First-principles data

Within r²SCAN with HSE06 band edges, S on the P site in MgCuP (Pnma, No. 62) (remark: further charges may be stable) is found to have a trap level Et − Ev (0/+1) of 0.48 eV and a trap depth Ec − Et (0/+1) of 0.01 eV.
Li on the Ca site in Ca4Ta2O9 (P21/c, No. 14) (site 4e at 0.38 0.02 0.07) was studied in DD-RSH-CAM, where its trap level Et − Ev (0/+1) equals 1.95 eV, its trap depth Ec − Et (0/+1) equals 5.09 eV, its trap level Et − Ev (−1/0) equals 2.08 eV and its trap depth Ec − Et (−1/0) equals 4.97 eV.
Within HSE, a H interstitial defect in YPSe3S (P-1, No. 2) is found to have a trap level Et − Ev (−1/+1) of 1.61 eV and a trap depth Ec − Et (−1/+1) of 0.54 eV.
Mg on Sn's site in Cu2MgSnSe4 (I-4) was studied in r²SCAN with HSE06 band edges (remark: further charges may be stable), where its trap level Et − Ev (−2/−1) equals 0.30 eV and its trap depth Ec − Et (−2/−1) equals 0.67 eV.